Compound; Space group; Theory; Drude plasma frequency [eV]; rms Fermi velocity ⟨v_F²⟩^(1/2) [×10⁵ m/s]; Product of resistivity and mean free path [×10⁻¹⁶ Ω m²]; Minimum plasma energy ħω_p [eV]; Maximum plasma frequency [eV]; ρ × λ (best axis) [×10⁻¹⁶ Ω m²]
La3Co2Zn4; C2/m; DFT (r2SCAN); 2.48; 3.10; 26.5; 2.03; 2.82; 21.8